Computed values

An interstitial hydrogen atom in tellurite (tellurium dioxide) (at the chemical potential limit most favorable to the defect) was studied in r2SCAN+rVV10 with HSE06 band edges (remark: further charges may be stable), where its formation energy E_f of the defect with charge +1 for a Fermi level at the top of the valence band equals -1.22 eV and its formation energy E_f of the defect with charge -1 for a Fermi level at the top of the valence band equals 4.56 eV.
Within r2SCAN with HSE06 band edges, Al on N's site in ScAl7N8 (space group Cm) (site 4b at 0.03 0.26 0.18, in the growth that favours it most) (remark: further charges may be stable) is found to have a formation energy E_f of the defect with charge +4 for a Fermi level at the top of the valence band of -4.98 eV, a formation energy E_f of the defect with charge +3 for a Fermi level at the top of the valence band of -2.80 eV, a formation energy E_f of the defect with charge +2 for a Fermi level at the top of the valence band of -0.05 eV, a formation energy E_f of the defect with charge +1 for a Fermi level at the top of the valence band of 3.05 eV, a formation energy E_f of the defect with charge 0 for a Fermi level at the top of the valence band of 6.58 eV and a formation energy E_f of the defect with charge -1 for a Fermi level at the top of the valence band of 11.72 eV.
Within r2SCAN with HSE06 band edges, an interstitial palladium atom in β-gallium oxide (space group C2/m) (at the chemical potential limit most favorable to the defect) (remark: further charges may be stable) is found to have a formation energy E_f of the defect with charge +4 for a Fermi level at the top of the valence band of -2.84 eV, a formation energy E_f of the defect with charge +2 for a Fermi level at the top of the valence band of -0.33 eV, a formation energy E_f of the defect with charge +1 for a Fermi level at the top of the valence band of 1.75 eV and a formation energy E_f of the defect with charge 0 for a Fermi level at the top of the valence band of 4.44 eV.
A substitutional magnesium impurity at the lithium site in orthorhombic Li4CaB10O16(OH)4 (space group Pnc2) (4c site at fractional coordinates (0.32, 0.55, 0.19), growth optimized for forming this defect) was studied in r2SCAN with HSE06 band edges, where its formation energy E_f of the defect with charge +1 for a Fermi level at the top of the valence band equals -2.46 eV and its formation energy E_f of the defect with charge -1 for a Fermi level at the top of the valence band equals 6.62 eV.
Within r2SCAN+rVV10 with HSE06 band edges, a substitutional carbon impurity at the phosphorus site in monoclinic Sr5P8 (space group C2/m) (4i, frac. coords. 0.29 0 0.74, growth conditions minimizing the defect's E_form) is found to have a formation energy E_f of the defect with charge +2 for a Fermi level at the top of the valence band of 2.83 eV, a formation energy E_f of the defect with charge +1 for a Fermi level at the top of the valence band of 2.90 eV, a formation energy E_f of the defect with charge 0 for a Fermi level at the top of the valence band of 3.38 eV and a formation energy E_f of the defect with charge -1 for a Fermi level at the top of the valence band of 3.98 eV.
Within r2SCAN+rVV10 with HSE06 band edges, a substitutional aluminum impurity at the magnesium site in tetragonal MgCd4Te5 (space group I-4m2) (at the chemical potential limit most favorable to the defect) is found to have a formation energy E_f of the defect with charge +1 for a Fermi level at the top of the valence band of -1.01 eV, a formation energy E_f of the defect with charge 0 for a Fermi level at the top of the valence band of 0.83 eV and a formation energy E_f of the defect with charge -1 for a Fermi level at the top of the valence band of 3.44 eV.
Pb on Bi's site in CaBi6V4O20 (space group P-1) (site 2i at 0.2 0.71 0.67, in the growth that favours it most) was studied in r2SCAN with HSE06 band edges, where its formation energy E_f of the defect with charge +1 for a Fermi level at the top of the valence band equals 0.36 eV and its formation energy E_f of the defect with charge -1 for a Fermi level at the top of the valence band equals 2.32 eV.
A substitutional potassium impurity at the barium site in tetragonal Ba2ZnN2 (space group I4/mmm) (at the chemical potential limit most favorable to the defect) was studied in r2SCAN with HSE06 band edges (remark: further charges may be stable), where its formation energy E_f of the defect with charge -1 for a Fermi level at the top of the valence band equals 2.22 eV.
A substitutional dysprosium impurity at the zinc site in monoclinic Zn2WO4 (space group C2/c) (at the chemical potential limit most favorable to the defect) was studied in r2SCAN with HSE06 band edges (remark: further charges may be stable), where its formation energy E_f of the defect with charge +1 for a Fermi level at the top of the valence band equals 2.02 eV, its formation energy E_f of the defect with charge -1 for a Fermi level at the top of the valence band equals 4.41 eV, its formation energy E_f of the defect with charge -2 for a Fermi level at the top of the valence band equals 5.82 eV and its formation energy E_f of the defect with charge -3 for a Fermi level at the top of the valence band equals 7.06 eV.
Within r2SCAN with HSE06 band edges, a sulfur monovacancy in arsenopyrite iron arsenic sulfide (at the chemical potential limit most favorable to the defect) is found to have a formation energy E_f of the defect with charge +1 for a Fermi level at the top of the valence band of 2.47 eV, a formation energy E_f of the defect with charge 0 for a Fermi level at the top of the valence band of 3.07 eV, a formation energy E_f of the defect with charge -1 for a Fermi level at the top of the valence band of 3.82 eV and a formation energy E_f of the defect with charge -2 for a Fermi level at the top of the valence band of 5.01 eV.
O vacancy in BiAuO3 (space group Pnma) (site 8d at 0.12 0.55 0.69, in equilibrium with the phases into which the crystal would decompose) was studied in r2SCAN+rVV10 with HSE06 band edges (remark: further charges may be stable), where its formation energy E_f of the defect with charge +2 for a Fermi level at the top of the valence band equals 1.60 eV, its formation energy E_f of the defect with charge +1 for a Fermi level at the top of the valence band equals 0.74 eV and its formation energy E_f of the defect with charge 0 for a Fermi level at the top of the valence band equals 1.58 eV.
Within r2SCAN with HSE06 band edges, a bismuth monovacancy in monoclinic BiTa3O9 (space group P21/m) (at the chemical potential limit most favorable to the defect) (remark: By its imaginary polar vibration the perfect crystal would distort at 0 K, and these numbers are for the undistorted form) is found to have a formation energy E_f of the defect with charge +3 for a Fermi level at the top of the valence band of 4.26 eV, a formation energy E_f of the defect with charge +1 for a Fermi level at the top of the valence band of 3.65 eV, a formation energy E_f of the defect with charge 0 for a Fermi level at the top of the valence band of 5.03 eV, a formation energy E_f of the defect with charge -1 for a Fermi level at the top of the valence band of 6.26 eV and a formation energy E_f of the defect with charge -3 for a Fermi level at the top of the valence band of 6.99 eV.
A mercury monovacancy in trigonal HgCdTe2 (space group P3m1) (at the chemical potential limit most favorable to the defect) was studied in r2SCAN+rVV10 with HSE06 band edges (remark: further charges may be stable), where its formation energy E_f of the defect with charge +3 for a Fermi level at the top of the valence band equals 1.86 eV, its formation energy E_f of the defect with charge +2 for a Fermi level at the top of the valence band equals 1.44 eV, its formation energy E_f of the defect with charge 0 for a Fermi level at the top of the valence band equals 1.27 eV and its formation energy E_f of the defect with charge -2 for a Fermi level at the top of the valence band equals 1.81 eV.
A substitutional fluorine impurity at the oxygen site in tetragonal LaZnPO (space group P4/nmm) (at the chemical potential limit most favorable to the defect) was studied in r2SCAN with HSE06 band edges (remark: further charges may be stable), where its formation energy E_f of the defect with charge +1 for a Fermi level at the top of the valence band equals -1.25 eV and its formation energy E_f of the defect with charge 0 for a Fermi level at the top of the valence band equals 0.17 eV.
Er on Sn's site in Sn(SO3)2 (space group P21/c) (in the growth that favours it most) was studied in r2SCAN with HSE06 band edges (remark: further charges may be stable), where its formation energy E_f of the defect with charge 0 for a Fermi level at the top of the valence band equals 1.69 eV and its formation energy E_f of the defect with charge -1 for a Fermi level at the top of the valence band equals 3.67 eV.
Within r2SCAN with HSE06 band edges, Fe on Sc's site in Sc2SeS2 (space group Immm) (in the growth that favours it most) is found to have a formation energy E_f of the defect with charge +2 for a Fermi level at the top of the valence band of 1.14 eV, a formation energy E_f of the defect with charge +1 for a Fermi level at the top of the valence band of 0.86 eV, a formation energy E_f of the defect with charge 0 for a Fermi level at the top of the valence band of 0.98 eV, a formation energy E_f of the defect with charge -1 for a Fermi level at the top of the valence band of 2.12 eV and a formation energy E_f of the defect with charge -2 for a Fermi level at the top of the valence band of 4.36 eV.
Within r2SCAN with HSE06 band edges, Sc on Sm's site in Sm2CoScO6 (space group P21/c) (in the growth that favours it most) is found to have a formation energy E_f of the defect with charge 0 for a Fermi level at the top of the valence band of 0.96 eV.
An interstitial hydrogen atom in monoclinic Rb2GeS3 (space group C2/m) (at the chemical potential limit most favorable to the defect) was studied in r2SCAN+rVV10 with HSE06 band edges, where its formation energy E_f of the defect with charge +1 for a Fermi level at the top of the valence band equals -0.40 eV, its formation energy E_f of the defect with charge 0 for a Fermi level at the top of the valence band equals 2.08 eV and its formation energy E_f of the defect with charge -1 for a Fermi level at the top of the valence band equals 3.63 eV.
Within r2SCAN with HSE06 band edges, a phosphorus monovacancy in rhombohedral ZnAlPSe (space group R3m) (at the chemical potential limit most favorable to the defect) (remark: further charges may be stable) is found to have a formation energy E_f of the defect with charge +3 for a Fermi level at the top of the valence band of 0.36 eV, a formation energy E_f of the defect with charge +2 for a Fermi level at the top of the valence band of 1.17 eV, a formation energy E_f of the defect with charge +1 for a Fermi level at the top of the valence band of 1.70 eV, a formation energy E_f of the defect with charge 0 for a Fermi level at the top of the valence band of 3.19 eV, a formation energy E_f of the defect with charge -1 for a Fermi level at the top of the valence band of 4.86 eV and a formation energy E_f of the defect with charge -2 for a Fermi level at the top of the valence band of 6.92 eV.
Within r2SCAN with HSE06 band edges, a substitutional calcium impurity at the lanthanum site in rhombohedral La2MgNiO6 (space group R-3) (at the chemical potential limit most favorable to the defect) is found to have a formation energy E_f of the defect with charge -1 for a Fermi level at the top of the valence band of 2.46 eV.
Within r2SCAN with HSE06 band edges, interstitial H in Cu3SbSe3 (space group Pnma) (in the growth that favours it most) is found to have a formation energy E_f of the defect with charge +1 for a Fermi level at the top of the valence band of 1.09 eV and a formation energy E_f of the defect with charge -1 for a Fermi level at the top of the valence band of 2.20 eV.
Interstitial sulfur in hexagonal scandium oxysulfide (space group P63/mmc) (at the chemical potential limit most favorable to the defect) was studied in r2SCAN with HSE06 band edges, where its formation energy E_f of the defect with charge +2 for a Fermi level at the top of the valence band equals 3.01 eV, its formation energy E_f of the defect with charge +1 for a Fermi level at the top of the valence band equals 3.53 eV and its formation energy E_f of the defect with charge 0 for a Fermi level at the top of the valence band equals 4.25 eV.
Within r2SCAN with HSE06 band edges, a substitutional oxygen impurity at the phosphorus site in rhombohedral CuGePS (space group R3m) (at the chemical potential limit most favorable to the defect) is found to have a formation energy E_f of the defect with charge -1 for a Fermi level at the top of the valence band of 2.71 eV.
F on S's site in Mg3HgS4 (space group Pmn21) (site 2a at 0 0.18 0.63, in the growth that favours it most) was studied in r2SCAN with HSE06 band edges, where its formation energy E_f of the defect with charge +1 for a Fermi level at the top of the valence band equals -0.42 eV and its formation energy E_f of the defect with charge -1 for a Fermi level at the top of the valence band equals 4.18 eV.